{"compound": "TiSe", "space_group": "Pnma", "method": "r²SCAN", "g(EF) [per eV per atom]": 0.26}
{"compound": "orthorhombic LaRuIn", "space_group": "Pnma", "method": "r²SCAN", "imaginary part of the dielectric constant due to interband transitions at 0.5 eV": 54, "imaginary part of the dielectric constant due to interband transitions at 0.75 eV": 43, "imaginary part of the dielectric constant due to interband transitions at 1 eV": 47, "imaginary part of the dielectric constant due to interband transitions at 1.25 eV": 41, "imaginary part of the dielectric constant due to interband transitions at 1.5 eV": 32, "imaginary part of the dielectric constant due to interband transitions at 2 eV": 22}
{"compound": "tetragonal Mg₃VIr₄", "space_group": "P4/mmm", "method": "r²SCAN", "dNN(V–Ir) [Å]": 2.59, "dNN(Mg–Ir) [Å]": 2.64}
{"compound": "TiPd2", "space_group": "I4/mmm", "system": "+1% uniaxial strain along [100]", "method": "LDA", "mean density of states in a window of roughly ±0.2 eV centred on EF [states/eV per atom]": 0.644, "average band velocity magnitude at EF [10⁵ m/s]": 3.390, "uniaxial tensile stress (negative in compression) [GPa]": -2.681}
{"compound": "β-Ga₂Se₃", "space_group": "Cc", "method": "r²SCAN", "highest electromechanical coupling k² in the thickness-shear mode [%]": 0.6, "maximum effective transverse piezoelectric coefficient e31,f [C/m²]": 0.14, "largest energy harvesting figure of merit e31,f²/ε [GPa]": 0.2}
{"compound": "HP2-SiS₂", "system": "N_S, crystallographic site 4e at (0.41, 0.14, 0.58), synthesis conditions most favoring the defect", "method": "r2SCAN with HSE06 band edges", "ΔEf(q = +1) with the Fermi energy at the VBM [eV]": 1.57, "ΔEf(q = 0) with the Fermi energy at the VBM [eV]": 2.44, "ΔEf(q = -1) with the Fermi energy at the VBM [eV]": 3.73}
{"compound": "rhombohedral RaPuBr₆", "space_group": "R3̄", "method": "HSE06", "calculated min. direct gap [eV]": 2.10}
{"compound": "CaSc2Se4", "space_group": "P2/m", "system": "electrons", "method": "HSE06+SOC", "highest power factor normalised by the relaxation time at 300 K with a Seebeck coefficient of magnitude no less than 100 microvolts per K [×10¹⁰ W/(m K² s)]": 6.8}